Computed values

| Compound | Symmetry | Theory | Result |
|---|---|---|---|
| Y6Rh2Ge | Immm, no. 71 | r2SCAN | bare Drude plasma energy 1.84 eV; minimum unscreened ħω_p over polarizations 1.57 eV; lowest plasmon energy ħω_pl 13.04 eV; solar absorptance of an opaque sample 45 %; fraction of daylight transmitted by a 10-nm-thick film 25 %; spectral width of the indefinite-permittivity range 0.00 eV |
| La2Ni | P-62m, no. 189 | r2SCAN | bare Drude plasma energy 3.05 eV; minimum unscreened ħω_p over polarizations 2.83 eV; lowest plasmon energy ħω_pl 8.77 eV; Q_LSP (−ε′/ε″) at 633 nm 0.00; solar absorptance of an opaque sample 39 %; fraction of daylight transmitted by a 10-nm-thick film 21 % |
| Mg2GaAl | P4/mmm, no. 123 | r2SCAN | bare Drude plasma energy 9.25 eV; minimum unscreened ħω_p over polarizations 8.64 eV; lowest plasmon energy ħω_pl 13.35 eV; Q_LSP (−ε′/ε″) at 633 nm 0.61; solar absorptance of an opaque sample 19 %; fraction of daylight transmitted by a 10-nm-thick film 11 % |
| Zn2Ga2Bi | I4/mmm, no. 139 | r2SCAN | bare Drude plasma energy 8.27 eV; minimum unscreened ħω_p over polarizations 5.93 eV; lowest plasmon energy ħω_pl 13.27 eV; Q_LSP (−ε′/ε″) at 633 nm 1.2; solar absorptance of an opaque sample 17 %; fraction of daylight transmitted by a 10-nm-thick film 9 % |
| MoRuSi | Pnma, no. 62 | r2SCAN | bare Drude plasma energy 2.36 eV; minimum unscreened ħω_p over polarizations 2.19 eV; lowest plasmon energy ħω_pl 23.66 eV; solar absorptance of an opaque sample 39 %; fraction of daylight transmitted by a 10-nm-thick film 13 %; spectral width of the indefinite-permittivity range 0.00 eV |
| Nb12ZnAl3 | Pmmm | r2SCAN | bare Drude plasma energy 3.58 eV; lowest plasmon energy ħω_pl 19.01 eV; Q_LSP (−ε′/ε″) at 633 nm 0.14; solar absorptance of an opaque sample 35 %; fraction of daylight transmitted by a 10-nm-thick film 18 %; spectral width of the indefinite-permittivity range 0.00 eV |
| Zr3IrAl3 | Cmcm, no. 63 | r2SCAN | bare Drude plasma energy 3.91 eV; minimum unscreened ħω_p over polarizations 2.44 eV; lowest plasmon energy ħω_pl 17.25 eV; Q_LSP (−ε′/ε″) at 633 nm 0.04; solar absorptance of an opaque sample 44 %; fraction of daylight transmitted by a 10-nm-thick film 28 % |
| Ta3WMo2 | P4/mmm, no. 123 | r2SCAN | bare Drude plasma energy 7.60 eV; minimum unscreened ħω_p over polarizations 7.08 eV; lowest plasmon energy ħω_pl 14.95 eV; Q_LSP (−ε′/ε″) at 633 nm 0.20; solar absorptance of an opaque sample 34 %; fraction of daylight transmitted by a 10-nm-thick film 27 % |
| SrMg4Pd2 | P42/mnm | r2SCAN | bare Drude plasma energy 5.27 eV; minimum unscreened ħω_p over polarizations 5.02 eV; lowest plasmon energy ħω_pl 8.13 eV; Q_LSP (−ε′/ε″) at 633 nm 1.1; solar absorptance of an opaque sample 27 %; fraction of daylight transmitted by a 10-nm-thick film 36 % |
| Mg2Ga | P-62c | r2SCAN | bare Drude plasma energy 4.21 eV; minimum unscreened ħω_p over polarizations 3.58 eV; lowest plasmon energy ħω_pl 13.04 eV; Q_LSP (−ε′/ε″) at 633 nm 0.46; solar absorptance of an opaque sample 26 %; fraction of daylight transmitted by a 10-nm-thick film 9 % |
| La8IrPt2C | P2/m, no. 10 | r2SCAN | bare Drude plasma energy 1.86 eV; minimum unscreened ħω_p over polarizations 1.52 eV; lowest plasmon energy ħω_pl 11.01 eV; Q_LSP (−ε′/ε″) at 633 nm 0.05; solar absorptance of an opaque sample 47 %; fraction of daylight transmitted by a 10-nm-thick film 35 % |
| Dy6FeTe2 | P-62m, no. 189 | r2SCAN+rVV10 | bare Drude plasma energy 1.64 eV; minimum unscreened ħω_p over polarizations 1.24 eV; lowest plasmon energy ħω_pl 14.72 eV; solar absorptance of an opaque sample 48 %; fraction of daylight transmitted by a 10-nm-thick film 30 %; spectral width of the indefinite-permittivity range 0.00 eV |
| LiMgPb2 | P4/mmm, no. 123 | r2SCAN | bare Drude plasma energy 8.84 eV; minimum unscreened ħω_p over polarizations 8.77 eV; lowest plasmon energy ħω_pl 3.02 eV; transparency bandwidth above the plasmon resonance 0.00 eV; Q_LSP (−ε′/ε″) at 633 nm 6.5; solar absorptance of an opaque sample 12 % |
| Y2Rh4Ga3Ge | P-4m2, no. 115 | r2SCAN | bare Drude plasma energy 3.90 eV; minimum unscreened ħω_p over polarizations 2.88 eV; lowest plasmon energy ħω_pl 13.67 eV; Q_LSP (−ε′/ε″) at 633 nm 0.18; solar absorptance of an opaque sample 39 %; fraction of daylight transmitted by a 10-nm-thick film 27 % |
| LaMg14Al | P-6m2 | r2SCAN | bare Drude plasma energy 3.75 eV; minimum unscreened ħω_p over polarizations 2.87 eV; lowest plasmon energy ħω_pl 11.08 eV; Q_LSP (−ε′/ε″) at 633 nm 1.4; solar absorptance of an opaque sample 18 %; fraction of daylight transmitted by a 10-nm-thick film 20 % |
| La3Ni9Si2 | Immm, no. 71 | r2SCAN | bare Drude plasma energy 2.89 eV; minimum unscreened ħω_p over polarizations 1.80 eV; lowest plasmon energy ħω_pl 12.60 eV; Q_LSP (−ε′/ε″) at 633 nm 0.13; solar absorptance of an opaque sample 40 %; fraction of daylight transmitted by a 10-nm-thick film 23 % |
| La6Bi2ON | Fm-3m, no. 225 | r2SCAN+rVV10 | bare Drude plasma energy 4.87 eV; lowest plasmon energy ħω_pl 7.21 eV; Q_LSP (−ε′/ε″) at 633 nm 0.06; solar absorptance of an opaque sample 45 %; fraction of daylight transmitted by a 10-nm-thick film 56 %; mean imaginary dielectric constant ε₂ due to interband transitions at wavelengths of 800 to 2500 nm 21 |
| Y4ZnS2 | Cmcm, no. 63 | r2SCAN | bare Drude plasma energy 2.48 eV; minimum unscreened ħω_p over polarizations 1.88 eV; lowest plasmon energy ħω_pl 13.89 eV; solar absorptance of an opaque sample 52 %; fraction of daylight transmitted by a 10-nm-thick film 41 %; spectral width of the indefinite-permittivity range 0.00 eV |
| La2PdGa7 | P-4m2, no. 115 | r2SCAN | bare Drude plasma energy 3.47 eV; minimum unscreened ħω_p over polarizations 2.47 eV; lowest plasmon energy ħω_pl 13.44 eV; Q_LSP (−ε′/ε″) at 633 nm 0.24; solar absorptance of an opaque sample 37 %; fraction of daylight transmitted by a 10-nm-thick film 17 % |
| B2 SrCd | - | r2SCAN | bare Drude plasma energy 5.19 eV; lowest plasmon energy ħω_pl 8.49 eV; Q_LSP (−ε′/ε″) at 633 nm 0.50; solar absorptance of an opaque sample 33 %; fraction of daylight transmitted by a 10-nm-thick film 40 %; mean imaginary dielectric constant ε₂ due to interband transitions at wavelengths of 800 to 2500 nm 20 |
| Y3MgRhIr2In2 | Amm2, no. 38 | r2SCAN | bare Drude plasma energy 3.07 eV; minimum unscreened ħω_p over polarizations 2.60 eV; lowest plasmon energy ħω_pl 13.79 eV; Q_LSP (−ε′/ε″) at 633 nm 0.05; solar absorptance of an opaque sample 41 %; fraction of daylight transmitted by a 10-nm-thick film 25 % |
| Cu4AlS4 | I-42m, no. 121 | r2SCAN | bare Drude plasma energy 2.92 eV; lowest plasmon energy ħω_pl 1.30 eV; transparency bandwidth above the plasmon resonance 1.25 eV; solar absorptance of an opaque sample 70 %; fraction of daylight transmitted by a 10-nm-thick film 88 %; spectral width of the indefinite-permittivity range 0.00 eV |
| NbMoC | Fdd2 | r2SCAN | bare Drude plasma energy 4.11 eV; minimum unscreened ħω_p over polarizations 3.47 eV; lowest plasmon energy ħω_pl 23.22 eV; solar absorptance of an opaque sample 41 %; fraction of daylight transmitted by a 10-nm-thick film 19 %; spectral width of the indefinite-permittivity range 0.00 eV |
| Li2PtAu5 | I4/mmm, no. 139 | r2SCAN | bare Drude plasma energy 6.04 eV; Q_LSP (−ε′/ε″) at 633 nm 0.76; solar absorptance of an opaque sample 30 %; fraction of daylight transmitted by a 10-nm-thick film 31 %; spectral width of the indefinite-permittivity range 0.00 eV; mean imaginary dielectric constant ε₂ due to interband transitions at wavelengths of 800 to 2500 nm 40 |
| La3CuAg2In3 | P-62m, no. 189 | r2SCAN | bare Drude plasma energy 2.46 eV; minimum unscreened ħω_p over polarizations 1.92 eV; lowest plasmon energy ħω_pl 11.48 eV; Q_LSP (−ε′/ε″) at 633 nm 0.18; solar absorptance of an opaque sample 42 %; fraction of daylight transmitted by a 10-nm-thick film 24 % |
| Nb6Pd5Au | Immm, no. 71 | r2SCAN | bare Drude plasma energy 5.97 eV; minimum unscreened ħω_p over polarizations 5.91 eV; lowest plasmon energy ħω_pl 12.79 eV; Q_LSP (−ε′/ε″) at 633 nm 0.74; solar absorptance of an opaque sample 33 %; fraction of daylight transmitted by a 10-nm-thick film 24 % |
| CaMgAu2Zn2 | P-3m1, no. 164 | r2SCAN | bare Drude plasma energy 6.57 eV; minimum unscreened ħω_p over polarizations 5.56 eV; lowest plasmon energy ħω_pl 8.64 eV; Q_LSP (−ε′/ε″) at 633 nm 1.0; solar absorptance of an opaque sample 29 %; fraction of daylight transmitted by a 10-nm-thick film 40 % |
| TiW3 | Fm-3m, no. 225 | r2SCAN | bare Drude plasma energy 7.43 eV; lowest plasmon energy ħω_pl 15.49 eV; solar absorptance of an opaque sample 36 %; fraction of daylight transmitted by a 10-nm-thick film 20 %; mean imaginary dielectric constant ε₂ due to interband transitions at wavelengths of 800 to 2500 nm 27 |
| PtSn2 | Pnnm, no. 58 | r2SCAN | bare Drude plasma energy 6.19 eV; minimum unscreened ħω_p over polarizations 5.83 eV; lowest plasmon energy ħω_pl 14.31 eV; solar absorptance of an opaque sample 37 %; fraction of daylight transmitted by a 10-nm-thick film 30 %; spectral width of the indefinite-permittivity range 0.00 eV |
| Ca4In2Sn5 | P2/m, no. 10 | r2SCAN | bare Drude plasma energy 4.63 eV; minimum unscreened ħω_p over polarizations 2.72 eV; lowest plasmon energy ħω_pl 12.65 eV; Q_LSP (−ε′/ε″) at 633 nm 0.67; solar absorptance of an opaque sample 28 %; fraction of daylight transmitted by a 10-nm-thick film 24 % |
| Ba3Pd2Ga4 | P-6m2, no. 187 | r2SCAN | bare Drude plasma energy 3.26 eV; minimum unscreened ħω_p over polarizations 1.21 eV; lowest plasmon energy ħω_pl 9.85 eV; Q_LSP (−ε′/ε″) at 633 nm 0.47; solar absorptance of an opaque sample 48 %; fraction of daylight transmitted by a 10-nm-thick film 40 % |
| YZr5Al3 | P63/mcm | r2SCAN | bare Drude plasma energy 3.09 eV; minimum unscreened ħω_p over polarizations 2.91 eV; lowest plasmon energy ħω_pl 15.08 eV; solar absorptance of an opaque sample 46 %; fraction of daylight transmitted by a 10-nm-thick film 22 %; spectral width of the indefinite-permittivity range 0.00 eV |